Simulation summary

HSE06 + SOC run on SnBeSb2 (I-42d, No. 122), holes finished: max. power factor/τ (T = 300 K) = 4.4 ×10¹⁰ W/(m K² s), max. power factor/τ (T = 600 K) = 14 ×10¹⁰ W/(m K² s), max. power factor/τ (T = 900 K) = 30 ×10¹⁰ W/(m K² s)
r2SCAN + SOC run on tetragonal ZrOS (P4/nmm), holes finished: max. power factor/τ (T = 300 K) = 7.0 ×10¹⁰ W/(m K² s), max. power factor/τ (T = 600 K) = 20 ×10¹⁰ W/(m K² s), max. power factor/τ (T = 900 K) = 34 ×10¹⁰ W/(m K² s)
r2SCAN + SOC run on Ag4CdGe2S7 (Cc), electrons finished: max. power factor/τ (T = 300 K) = 1.7 ×10¹⁰ W/(m K² s), max. power factor/τ (T = 600 K) = 4.5 ×10¹⁰ W/(m K² s), max. power factor/τ (T = 900 K) = 7.7 ×10¹⁰ W/(m K² s)
HSE06 + SOC run on SrZrSi2O7 (P21/c), holes (remark: The holes are so heavy that they may hop rather than move in bands, which the calculation assumes) finished: max. power factor/τ (T = 300 K) = 5.1 ×10¹⁰ W/(m K² s), max. power factor/τ (T = 600 K) = 5.8 ×10¹⁰ W/(m K² s), max. power factor/τ (T = 900 K) = 6.3 ×10¹⁰ W/(m K² s)
HSE06 + SOC run on Y3O3S (R-3), holes finished: max. power factor/τ (T = 300 K) = 21 ×10¹⁰ W/(m K² s), max. power factor/τ (T = 600 K) = 25 ×10¹⁰ W/(m K² s), max. power factor/τ (T = 900 K) = 26 ×10¹⁰ W/(m K² s)
HSE06 run on RbDyS2 (R-3m), holes finished: max. power factor/τ (T = 300 K) = 12 ×10¹⁰ W/(m K² s), max. power factor/τ (T = 600 K) = 25 ×10¹⁰ W/(m K² s), max. power factor/τ (T = 900 K) = 43 ×10¹⁰ W/(m K² s)
r2SCAN + SOC run on P2Te2O9 (Cc), electrons (remark: The electrons are so heavy that they may hop rather than move in bands, which the calculation assumes) finished: max. power factor/τ (T = 300 K) = 6.0 ×10¹⁰ W/(m K² s), max. power factor/τ (T = 600 K) = 9.4 ×10¹⁰ W/(m K² s), max. power factor/τ (T = 900 K) = 9.2 ×10¹⁰ W/(m K² s)
HSE06 + SOC run on iridium(III) selenide (R-3c, No. 167), holes finished: maximum PF/τ at room temperature with a Seebeck coefficient of at least 100 μV/K in magnitude = 3.5 ×10¹⁰ W/(m K² s)
r2SCAN + SOC run on La(H2PO2)3 (P-1), holes finished: max. power factor/τ (T = 300 K) = 5.8 ×10¹⁰ W/(m K² s), max. power factor/τ (T = 600 K) = 7.5 ×10¹⁰ W/(m K² s), max. power factor/τ (T = 900 K) = 7.3 ×10¹⁰ W/(m K² s)
HSE06 + SOC run on CdI2-type magnesium chloride, n-type conduction finished: max. power factor/τ (T = 300 K) = 2.6 ×10¹⁰ W/(m K² s), max. power factor/τ (T = 600 K) = 7.1 ×10¹⁰ W/(m K² s), max. power factor/τ (T = 900 K) = 13 ×10¹⁰ W/(m K² s)
HSE06 + SOC run on BaYAgSe3 (Cmcm), holes finished: maximum PF/τ at room temperature with a Seebeck coefficient of at least 100 μV/K in magnitude = 4.3 ×10¹⁰ W/(m K² s)
r2SCAN + SOC run on KSe3 (C2, No. 5), holes (remark: The undoped crystal's own electrons and holes change the coefficient by 10 μV/K or more up to 10¹⁸ per cm³ at 600 K and up to 10¹⁹ at 900 K, and the second set's often at heavier doping and lower temperature too. Those values, of which some even have their sign reversed, hang on the gap, and on giving electrons and holes the same relaxation time. r2SCAN usually makes a gap too narrow. HSE06 gives these bands a gap of 1.12 eV) finished: max. power factor/τ (T = 300 K) = 4.0 ×10¹⁰ W/(m K² s), max. power factor/τ (T = 600 K) = 11 ×10¹⁰ W/(m K² s), max. power factor/τ (T = 900 K) = 17 ×10¹⁰ W/(m K² s)
r2SCAN + SOC run on AlSiTe3 (P-31m, No. 162), n-type conduction finished: maximum PF/τ at room temperature with a Seebeck coefficient of at least 100 μV/K in magnitude = 12 ×10¹⁰ W/(m K² s)
r2SCAN + SOC run on PtBiSbO6 (P-31c, No. 163), n-type conduction finished: max. power factor/τ (T = 300 K) = 20 ×10¹⁰ W/(m K² s), max. power factor/τ (T = 600 K) = 35 ×10¹⁰ W/(m K² s), max. power factor/τ (T = 900 K) = 41 ×10¹⁰ W/(m K² s)
HSE06 + SOC run on Ta2Zn2O7 (C2/m, No. 12), holes finished: max. power factor/τ (T = 300 K) = 16 ×10¹⁰ W/(m K² s), max. power factor/τ (T = 600 K) = 32 ×10¹⁰ W/(m K² s), max. power factor/τ (T = 900 K) = 40 ×10¹⁰ W/(m K² s)
r2SCAN + SOC run on IrSbS4 (C2/m, No. 12), n-type conduction (remark: The undoped crystal's own electrons and holes change the coefficient by 10 μV/K or more up to 10¹⁸ per cm³ at 900 K, and the second set's often at heavier doping and lower temperature too. Those values hang on the gap, and on giving electrons and holes the same relaxation time. r2SCAN usually makes a gap too narrow. HSE06 gives these bands a gap of 1.78 eV) finished: max. power factor/τ (T = 300 K) = 14 ×10¹⁰ W/(m K² s), max. power factor/τ (T = 600 K) = 35 ×10¹⁰ W/(m K² s), max. power factor/τ (T = 900 K) = 48 ×10¹⁰ W/(m K² s)
r2SCAN + SOC run on Sn5TeSe4 (C2/m, No. 12), n-type conduction (remark: The undoped crystal's own electrons and holes change the coefficient by 10 μV/K or more up to 10¹⁸ per cm³ at 300 K, up to 10¹⁹ at 600 K and up to 10²⁰ at 900 K, and the second set's often at heavier doping and lower temperature too. Those values hang on the gap, and on giving electrons and holes the same relaxation time. r2SCAN usually makes a gap too narrow. HSE06 gives these bands a gap of 0.14 eV) finished: max. power factor/τ (T = 300 K) = 25 ×10¹⁰ W/(m K² s), max. power factor/τ (T = 600 K) = 51 ×10¹⁰ W/(m K² s), max. power factor/τ (T = 900 K) = 77 ×10¹⁰ W/(m K² s)
HSE06 + SOC run on Al2AsP (I-42d, No. 122), n-type conduction finished: max. power factor/τ (T = 300 K) = 8.1 ×10¹⁰ W/(m K² s), max. power factor/τ (T = 600 K) = 22 ×10¹⁰ W/(m K² s), max. power factor/τ (T = 900 K) = 40 ×10¹⁰ W/(m K² s)
r2SCAN + SOC run on SrLa5F17 (P1), electrons (remark: The electrons are so heavy that they may hop rather than move in bands, which the calculation assumes) finished: max. power factor/τ (T = 300 K) = 0.65 ×10¹⁰ W/(m K² s), max. power factor/τ (T = 600 K) = 0.57 ×10¹⁰ W/(m K² s), max. power factor/τ (T = 900 K) = 0.45 ×10¹⁰ W/(m K² s)
HSE06 + SOC run on anatase-type tantalum oxynitride, n-type conduction finished: max. power factor/τ (T = 300 K) = 4.1 ×10¹⁰ W/(m K² s), max. power factor/τ (T = 600 K) = 11 ×10¹⁰ W/(m K² s), max. power factor/τ (T = 900 K) = 19 ×10¹⁰ W/(m K² s)
r2SCAN + SOC run on Nd4O4Se3 (Amm2), electrons finished: maximum PF/τ at room temperature with a Seebeck coefficient of at least 100 μV/K in magnitude = 17 ×10¹⁰ W/(m K² s)
HSE06 + SOC run on Hg3MgTe4 (I-42m, No. 121), n-type conduction finished: max. power factor/τ (T = 300 K) = 0.87 ×10¹⁰ W/(m K² s), max. power factor/τ (T = 600 K) = 2.4 ×10¹⁰ W/(m K² s), max. power factor/τ (T = 900 K) = 4.5 ×10¹⁰ W/(m K² s)
r2SCAN + SOC run on lithium tellurite (C2/c, No. 15), n-type conduction finished: max. power factor/τ (T = 300 K) = 8.3 ×10¹⁰ W/(m K² s), max. power factor/τ (T = 600 K) = 13 ×10¹⁰ W/(m K² s), max. power factor/τ (T = 900 K) = 16 ×10¹⁰ W/(m K² s)
r2SCAN + SOC run on HfGeTe4 (Cmc21), electrons (remark: The undoped crystal's own electrons and holes change the coefficient by 10 μV/K or more up to 10¹⁸ per cm³ at 600 K and up to 10¹⁹ at 900 K, and the second set's often at heavier doping and lower temperature too. Those values hang on the gap, and on giving electrons and holes the same relaxation time. r2SCAN usually makes a gap too narrow. HSE06 gives these bands a gap of 0.64 eV) finished: max. power factor/τ (T = 300 K) = 8.2 ×10¹⁰ W/(m K² s), max. power factor/τ (T = 600 K) = 20 ×10¹⁰ W/(m K² s), max. power factor/τ (T = 900 K) = 28 ×10¹⁰ W/(m K² s)